With DFT (r2SCAN), we obtain for NbNi2Cu3Al2 (P3m1) a unit cell volume (Z = 1) of 105.7 Å³.
Calculations on MgAuIn (F-43m) with DFT-PBEsol yield a volume of the unit cell (12 atoms) of 265.6 Å³ and a volume per atom of 22.14 Å³.
Calculations on Y6Pd2LiHg3 (I4mm) with DFT (r2SCAN) yield a cell volume V (Z = 2) of 574.0 Å³.
Calculations on triclinic C8H9CuN5O3S (P-1, triclinic) with r2SCAN+rVV10 yield a volume of the unit cell (54 atoms) of 541.1 Å³.
With DFT (r2SCAN), we obtain for cubic Co3Hf (Pm-3m, cubic) a unit cell volume (4 atoms) of 50.84 Å³.
With MACE-MPA-0 (machine-learned potential), we obtain for β-Fe2PO5 a conventional cell volume of 373.2 Å³ and a number of formula units Z of 4.
Calculations on monoclinic B3Al5N8 (Cm, monoclinic) with DFT-PBEsol yield a unit cell volume of 277.3 Å³ and a number of atoms in the cell of 32.
With DFT-PBE, we obtain for hexagonal Ru3Ta (P63/mmc, hexagonal) a unit cell volume of 118.5 Å³ and a number of formula units Z of 2.